Calculated properties

HSE06+SOC run on tetragonal CuAlSiSe₄ [I-4], holes finished: S at carrier concentration 1e+18 cm⁻³ and T = 600 K = 773 μV/K, S at carrier concentration 1e+19 cm⁻³ and T = 600 K = 575 μV/K, S at carrier concentration 1e+20 cm⁻³ and T = 600 K = 377 μV/K, S at carrier concentration 1e+21 cm⁻³ and T = 600 K = 186 μV/K
r2SCAN+SOC run on trigonal SrAl₂Si₂O₈ [P-3c1], n-type carriers finished: S at carrier concentration 1e+18 cm⁻³ and T = 600 K = -491 μV/K, S at carrier concentration 1e+19 cm⁻³ and T = 600 K = -296 μV/K
r2SCAN+SOC run on orthorhombic Sr₂InAlS₅ [Cmc2₁], holes finished: S at carrier concentration 1e+18 cm⁻³ and T = 600 K = 748 μV/K, S at carrier concentration 1e+19 cm⁻³ and T = 600 K = 550 μV/K, S at carrier concentration 1e+20 cm⁻³ and T = 600 K = 355 μV/K, S at carrier concentration 1e+21 cm⁻³ and T = 600 K = 178 μV/K
r2SCAN+SOC run on Hg2CdTe2S [Cmc21], holes (remark: The undoped crystal's own electrons and holes change the coefficient by 10 μV/K or more up to 10¹⁸ per cm³ at 300 K, up to 10¹⁹ at 600 K and up to 10²⁰ at 900 K, and the second set's often at heavier doping and lower temperature too. Those values, of which some even have their sign reversed, hang on the gap, and on giving electrons and holes the same relaxation time. r2SCAN usually makes a gap too narrow. HSE06 gives these bands a gap of 0.47 eV) finished: S at carrier concentration 1e+18 cm⁻³ and T = 600 K = -98 μV/K, S at carrier concentration 1e+19 cm⁻³ and T = 600 K = 150 μV/K, S at carrier concentration 1e+20 cm⁻³ and T = 600 K = 201 μV/K, S at carrier concentration 1e+21 cm⁻³ and T = 600 K = 68 μV/K
HSE06+SOC run on monoclinic Bi₁₀O₁₂(SeO₄)₃ [C2], n-type carriers finished: S at carrier concentration 1e+18 cm⁻³ and T = 600 K = -601 μV/K, S at carrier concentration 1e+19 cm⁻³ and T = 600 K = -403 μV/K, S at carrier concentration 1e+20 cm⁻³ and T = 600 K = -209 μV/K, S at carrier concentration 1e+21 cm⁻³ and T = 600 K = -45 μV/K
HSE06+SOC run on monoclinic Bi₂ZnF₈ [C2/m], n-type carriers finished: S at carrier concentration 1e+18 cm⁻³ and T = 600 K = -731 μV/K, S at carrier concentration 1e+19 cm⁻³ and T = 600 K = -532 μV/K, S at carrier concentration 1e+20 cm⁻³ and T = 600 K = -335 μV/K, S at carrier concentration 1e+21 cm⁻³ and T = 600 K = -144 μV/K
HSE06+SOC run on Ba2SrO3 [Fddd], holes finished: S at carrier concentration 1e+18 cm⁻³ and T = 600 K = 775 μV/K, S at carrier concentration 1e+19 cm⁻³ and T = 600 K = 577 μV/K, S at carrier concentration 1e+20 cm⁻³ and T = 600 K = 378 μV/K, S at carrier concentration 1e+21 cm⁻³ and T = 600 K = 179 μV/K
HSE06+SOC run on tetragonal ZnIn₂GeN₄ [I-42m], holes finished: S at carrier concentration 1e+18 cm⁻³ and T = 600 K = 719 μV/K, S at carrier concentration 1e+19 cm⁻³ and T = 600 K = 522 μV/K, S at carrier concentration 1e+20 cm⁻³ and T = 600 K = 328 μV/K, S at carrier concentration 1e+21 cm⁻³ and T = 600 K = 160 μV/K
HSE06+SOC run on rhombohedral Sc₆MoO₁₂ [R-3], n-type carriers (remark: The electrons are so heavy that they may hop rather than move in bands, which the calculation assumes) finished: S at carrier concentration 1e+18 cm⁻³ and T = 600 K = -792 μV/K, S at carrier concentration 1e+19 cm⁻³ and T = 600 K = -593 μV/K, S at carrier concentration 1e+20 cm⁻³ and T = 600 K = -395 μV/K, S at carrier concentration 1e+21 cm⁻³ and T = 600 K = -195 μV/K
r2SCAN+SOC run on CaB₂O₄-I, holes finished: S at carrier concentration 1e+18 cm⁻³ and T = 600 K = 771 μV/K, S at carrier concentration 1e+19 cm⁻³ and T = 600 K = 573 μV/K, S at carrier concentration 1e+20 cm⁻³ and T = 600 K = 375 μV/K, S at carrier concentration 1e+21 cm⁻³ and T = 600 K = 187 μV/K
r2SCAN+SOC run on hexagonal ScAuSi [P-6m2], n-type carriers (remark: The undoped crystal's own electrons and holes change the coefficient by 10 μV/K or more up to 10²¹ per cm³ at 300 K, up to 10²¹ at 600 K and up to 10²¹ at 900 K, and the second set's often at heavier doping and lower temperature too. Those values, of which some even have their sign reversed, hang on the overlap, and on giving electrons and holes the same relaxation time. r2SCAN can close a real gap. HSE06 gives these bands no gap) finished: S at carrier concentration 1e+18 cm⁻³ and T = 600 K = 0 μV/K, S at carrier concentration 1e+19 cm⁻³ and T = 600 K = 0 μV/K, S at carrier concentration 1e+20 cm⁻³ and T = 600 K = -4 μV/K, S at carrier concentration 1e+21 cm⁻³ and T = 600 K = -29 μV/K
r2SCAN+SOC run on hexagonal BaTiSe₃ [P6₃/mmc], holes (remark: The undoped crystal's own electrons and holes change the coefficient by 10 μV/K or more up to 10²¹ per cm³ at 300 K, up to 10²¹ at 600 K and up to 10²¹ at 900 K, and the second set's often at heavier doping and lower temperature too. Those values, of which some even have their sign reversed, hang on the overlap, and on giving electrons and holes the same relaxation time. r2SCAN can close a real gap. HSE06 gives these bands no gap) finished: S at carrier concentration 1e+18 cm⁻³ and T = 600 K = -13 μV/K, S at carrier concentration 1e+19 cm⁻³ and T = 600 K = -13 μV/K, S at carrier concentration 1e+20 cm⁻³ and T = 600 K = -7 μV/K, S at carrier concentration 1e+21 cm⁻³ and T = 600 K = 68 μV/K
HSE06+SOC run on rhombohedral Ba₃W₂O₉ [R-3c], holes finished: S at carrier concentration 1e+18 cm⁻³ and T = 600 K = 742 μV/K, S at carrier concentration 1e+19 cm⁻³ and T = 600 K = 544 μV/K, S at carrier concentration 1e+20 cm⁻³ and T = 600 K = 346 μV/K, S at carrier concentration 1e+21 cm⁻³ and T = 600 K = 150 μV/K
r2SCAN+SOC run on orthorhombic In₂Se₃ [Imm2], holes (remark: The undoped crystal's own electrons and holes change the coefficient by 10 μV/K or more up to 10¹⁸ per cm³ at 600 K and up to 10¹⁹ at 900 K, and the second set's often at heavier doping and lower temperature too. Those values, of which some even have their sign reversed, hang on the gap, and on giving electrons and holes the same relaxation time. r2SCAN usually makes a gap too narrow. HSE06 gives these bands a gap of 1.14 eV) finished: S at carrier concentration 1e+18 cm⁻³ and T = 600 K = 629 μV/K, S at carrier concentration 1e+19 cm⁻³ and T = 600 K = 446 μV/K, S at carrier concentration 1e+20 cm⁻³ and T = 600 K = 249 μV/K, S at carrier concentration 1e+21 cm⁻³ and T = 600 K = 72 μV/K
r2SCAN+SOC run on BaSrO2 [P4/mmm], electrons finished: S at carrier concentration 1e+18 cm⁻³ and T = 600 K = -606 μV/K, S at carrier concentration 1e+19 cm⁻³ and T = 600 K = -408 μV/K, S at carrier concentration 1e+20 cm⁻³ and T = 600 K = -218 μV/K, S at carrier concentration 1e+21 cm⁻³ and T = 600 K = -71 μV/K
HSE06+SOC run on rhombohedral CoAuSe₂ [R-3m], holes finished: S at carrier concentration 1e+18 cm⁻³ and T = 600 K = 53 μV/K, S at carrier concentration 1e+19 cm⁻³ and T = 600 K = 248 μV/K, S at carrier concentration 1e+20 cm⁻³ and T = 600 K = 112 μV/K